r2SCAN meta-GGA run on cubic Mg6Bi2AsN [Fm-3m] (remark: has imaginary modes; without LO-TO splitting) finished: maximum zone-center phonon frequency (no LO-TO splitting) = 490 cm-1
HSE06 hybrid DFT run on orthorhombic La2SiO4Te [Pbcm] finished: calculated bandgap energy = 3.12 eV
DFT-LDA run on tetragonal AgAlGeO4 [I-4] finished: calculated lowest direct band-gap energy E_dir = 1.938 eV
r2SCAN meta-GGA run on Ni14GaAl [P4/mmm] finished: volume dependence of the magnetic moment, ∂ln m/∂ln V = 1.01, bulk modulus B = 207 GPa
HSE06+SOC run on rhombohedral tribarium diarsenate (Ba3(AsO4)2) [R-3m], CB electrons finished: thermoelectric power at 900 K and a carrier density of 1e+18 cm⁻³ = -522 μV K⁻¹, thermoelectric power at 900 K and a carrier density of 1e+19 cm⁻³ = -325 μV K⁻¹, thermoelectric power at 900 K and a carrier density of 1e+20 cm⁻³ = -146 μV K⁻¹
PET-OMat-S (machine-learned potential) run on tetragonal CaYS2 [P4/mmm], (110) facet, film thickness 11.0 Å finished: γ_surf = 0.48 J m⁻²
r2SCAN meta-GGA run on Ba3SrSn2 [Ibam] finished: stiffness coefficient c44 = 10.1 GPa, stiffness coefficient c55 = 17.2 GPa, stiffness coefficient c66 = 10.7 GPa
HSE06 hybrid DFT run on MoNi2Al [P4/mmm] finished: D(E) averaged from about 0.2 eV below to about 0.2 eV above E_F = 0.598 states/eV per atom, mean magnitude of the group velocity on the Fermi surface = 4.519 10⁵ m/s
r2SCAN meta-GGA run on TiWCu [P4/nmm], (101) surface, ending in WCu over Ti finished: perpendicular relaxation of the outermost copper atoms away from the slab's central plane = -0.14 angstrom, perpendicular relaxation of the outermost tungsten atoms away from the slab's central plane = -0.20 angstrom
r2SCAN meta-GGA run on monoclinic Sc4Mg3Si2 [P2/m] finished: G = 37 GPa, modulus of elasticity = 93 GPa
r2SCAN meta-GGA run on monoclinic Ti3Ni3PdAs4 [Pm] finished: mean Bader effective charge Q_B of Ti = 1.45 e, mean Bader effective charge Q_B of Ni = -0.13 e, mean Bader effective charge Q_B of Pd = -0.60 e, mean Bader effective charge Q_B of As = -0.84 e
r2SCAN meta-GGA run on orthorhombic V2Mo2Cr [Cmcm] finished: V-3d N(E_F) per eV per V atom = 0.57, Mo-4d N(E_F) per eV per Mo atom = 0.28, Cr-3d N(E_F) per eV per Cr atom = 0.54
r2SCAN meta-GGA run on ScTiCu4GaAl [P4/mmm] finished: plasma frequency = 4.30 eV, r.m.s. Fermi speed = 6.31 ×10⁵ m/s, resistivity–mean free path product (ρλ) = 17.1 ×10⁻¹⁶ Ω m², min. plasma freq. = 4.29 eV, max. plasma freq. = 4.34 eV, resistivity–mean free path product along the best axis = 17.0 ×10⁻¹⁶ Ω m²
r2SCAN meta-GGA run on monoclinic CoFe2Se4 [C2/m], molybdenum dissolved at low concentration (remark: it replaces Fe) finished: dissolution energy at saturation = 0.69 eV, ΔV = 3.3 Å³ per solute atom, magnetic moment m of the solute = 0.3 Bohr magnetons
a dielectric-dependent hybrid+SOC run on β-Ga2O3/β-Al1.25In0.25Ga0.5O3 on β-AlGaO3(001) finished: electron barrier from β-Ga2O3 into β-Al1.25In0.25Ga0.5O3 = 0.668 eV, calculated band gap E_g of β-Ga2O3 = 5.26 eV, calculated band gap E_g of β-Al1.25In0.25Ga0.5O3 = 6.07 eV
r2SCAN+rVV10 run on orthorhombic VSe5 [Cmcm], (010) facet, terminated by 2 Se over Se finished: workfunction = 4.54 eV